First-principles data

[r2SCAN] NaY18Cu5Si6S42 in R3, (10-11) surface (remark: perhaps lowered by a distortion): surface energy = 0.7 J/m²
[r2SCAN+U] Li2CrSnF6 in P1, triclinic: energy above hull = 119 meV/atom, density = 3.79 g/cm³, formation energy with spin-orbit coupling = -2.750 eV/atom
[r2SCAN + SOC] ullmannite-type BiIrTe, conduction electrons (remark: The undoped crystal's own electrons and holes change the coefficient by 10 μV/K or more up to 10¹⁸ per cm³ at 600 K and up to 10¹⁹ at 900 K, and the second set's often at heavier doping and lower temperature too. Those values hang on the gap, and on giving electrons and holes the same relaxation time. r2SCAN usually makes a gap too narrow. HSE06 gives these bands a gap of 0.86 eV): highest power factor over relaxation time (with a coefficient of at least 100 microvolt per K, 300 K) = 22 ×10¹⁰ W/(m K² s)
[r2SCAN] Ni13ZnGe8 in P3_121, trigonal: computed band gap = 0.0 eV
[r2SCAN with HSE06 band edges] ordered Ga0.75Al0.25N in P-43m, cubic, nitrogen on the gallium site (N(Ga)): unpaired electrons (charge +2) = 0.00, unpaired electrons (charge +1) = 1, unpaired electrons (charge 0) = 0.00, unpaired electrons (charge -1) = 1
[r2SCAN+rVV10] Ba2GdAlSe5 in P-1, triclinic: nearest neighbours (Al–Se) = 2.34 Å, nearest neighbours (Gd–Se) = 2.82 Å, nearest neighbours (Ba–Se) = 3.23 Å
[SevenNet-l3i5+D3(BJ) (machine-learned potential)] CsGeF3 in P2_1/m, monoclinic: bulk modulus = 14 GPa
[r2SCAN+rVV10] C22H30CuN4O14S2 in P-1, triclinic: volume = 9 Å³ per atom